Simulation summary

compound & space group & method & result \\
\hline
orthorhombic TiTaGe$_2$Si$_2$ & #22 & PBEsol & unit cell volume (Z = 4) 356.2 Å³; volume per atom 14.84 Å³ \\
TiNb2Mo3 & Cmm2 & MACE-MPA-0 (machine-learned potential) & unit cell volume 201.1 Å³; number of atoms in the cell 12 \\
tetragonal CsAu$_2$Cd$_2$ & #139 & r2SCAN+rVV10 & volume of the unit cell (Z = 2) 270.1 Å³ \\
orthorhombic In$_3$AlSb$_4$ & #25 & PBEsol & cell volume V (8 atoms) 265.4 Å³; volume per atom 33.17 Å³ \\
rock salt scandium bismuthide & #225 & PBE & volume of the conventional unit cell (8 atoms) 219.6 Å³; volume per atom 27.45 Å³ \\
Sn2C & Fm-3m & PBEsol & unit cell volume (12 atoms) 244.6 Å³ \\
triclinic Ni$_2$RhSe$_4$ & #2 & r2SCAN & conventional cell volume (7 atoms) 123.4 Å³ \\
orthorhombic CuSnIrS$_4$ & #74 & r2SCAN & unit cell volume (Z = 4) 526.4 Å³; volume per atom 18.80 Å³ \\